Simulation summary

Within r2SCAN+rVV10, Sc4Se4TeS in No. 12 (remark: doubtful) is found to have an electron effective mass m* of 0.65 mₑ.

Within r2SCAN+U, K2VO(P2O7) in No. 100 is found to have an electron effective mass m* of 29.00 mₑ.

Within r2SCAN+U, Ba2CrF6 in Cmce is found to have an electron effective mass m* of 8.10 mₑ.

C10H8As3O6Nb in C2 was studied in rVV10, where its electron effective mass m* equals 1.28 mₑ.

In5BrCl4 in No. 87 was studied in r2SCAN+rVV10, where its electron effective mass m* equals 0.46 mₑ.

Within r2SCAN+U, CaFeV(P2O7)2 in No. 1 is found to have an electron effective mass m* of 45.00 mₑ.

Within r2SCAN+U+rVV10, Na2MoBr6 in No. 148 is found to have an electron effective mass m* of 1.60 mₑ.

Within HSE06, Bi4MnS7 in C2/m is found to have an electron effective mass m* of 0.24 mₑ.

Within PBEsol, SrPb2V2O8 in No. 166 is found to have an electron effective mass m* of 1.05 mₑ.

Na2CdThTe4 in P2/m was studied in PBEsol (remark: doubtful: two programs disagree under PBEsol), where its electron effective mass m* equals 0.68 mₑ.

Within PBEsol, LiTlO2 in P3m1 is found to have an electron effective mass m* of 0.29 mₑ.

Within LDA, BaSr2Sb2 in No. 164 (remark: doubtful: the gap is so narrow that the bands may be inverted) is found to have an electron effective mass m* of 0.35 mₑ.

KNiTiS3 in P21/m was studied in r2SCAN, where its electron effective mass m* equals 3.40 mₑ.

Cs2Tl2Se3 in No. 12 was studied in r2SCAN+rVV10, where its electron effective mass m* equals 0.49 mₑ.

Within r2SCAN, NaAgMgF4 in No. 74 is found to have an electron effective mass m* of 0.64 mₑ.

NaAgTa2N4 in P1 was studied in PBEsol (remark: doubtful: it relaxed to a cell whose proportions differ from the given one's by over 8%), where its electron effective mass m* equals 0.54 mₑ.

KHI in No. 160 was studied in r2SCAN+rVV10, where its electron effective mass m* equals 0.59 mₑ.

LiTeO3F in C2/m was studied in r2SCAN+D3(BJ), where its electron effective mass m* equals 0.66 mₑ.

Within r2SCAN+rVV10, Rb2Pb2Se2S in No. 12 is found to have an electron effective mass m* of 0.51 mₑ.

CaEuH2Br2 in No. 99 was studied in r2SCAN, where its electron effective mass m* equals 0.73 mₑ.

Within r2SCAN+rVV10, C20H36BrCuN4 in No. 119 is found to have an electron effective mass m* of 6.00 mₑ.

Li2CdCl2Br2 in No. 65 was studied in PBEsol+D3(BJ), where its electron effective mass m* equals 0.29 mₑ.

ScAgOSe in P4/nmm was studied in PBEsol, where its electron effective mass m* equals 0.22 mₑ.

Within r2SCAN+rVV10, Dy5C2Br9 in No. 14 is found to have an electron effective mass m* of 6.90 mₑ.

Within PBEsol, CsO2Cl in No. 63 (biaxial ε∥ = +1.5%, (100) plane) is found to have an electron effective mass m* of 0.83 mₑ.

LiLuCl4 in No. 88 (biaxial ε∥ = +1.2%, (100) plane) was studied in PBEsol, where its electron effective mass m* equals 3.15 mₑ.

KLiGa2Br8 in No. 148 was studied in r2SCAN+rVV10, where its electron effective mass m* equals 0.51 mₑ.

Within r2SCAN+rVV10, RbTl2CuO2 in Pnnm is found to have an electron effective mass m* of 0.43 mₑ.

C4H7N5O2 in No. 14 was studied in r2SCAN+rVV10, where its electron effective mass m* equals 3.30 mₑ.

CdReO4Cl in No. 12 was studied in r2SCAN, where its electron effective mass m* equals 4.60 mₑ.

Within r2SCAN, Y3OsO7 in No. 20 is found to have an electron effective mass m* of 1.80 mₑ.

AgCd2GaSe4 in No. 121 was studied in r2SCAN+rVV10, where its electron effective mass m* equals 0.11 mₑ.